Ca2CuF8 [C2/m] was studied in DFT-PBEsol, where its unit cell volume (Z = 2) equals 284.3 Å³ and its volume per atom equals 12.92 Å³.

Within DFT-PBEsol, Pd₅Ag [P4/mmm] is found to have a volume of the unit cell of 89.23 Å³ and a number of formula units Z of 1.